First-principles data

[r²SCAN] ScPb₂TaO₆ in #25: unit cell volume = 138.2 Å³, number of formula units Z = 1
[MACE-MPA-0 (machine-learned potential)] CdFe4P4S in I4/mmm: unit cell volume (20 atoms) = 359.0 Å³
[r2SCAN+rVV10] In₄Se₃S₂ in #12: unit cell volume = 438.3 Å³, number of formula units Z = 2
[r²SCAN] Ba₂Zn₃Se₅ in #139: unit cell volume = 627.0 Å³, number of formula units Z = 2, volume per atom = 31.35 Å³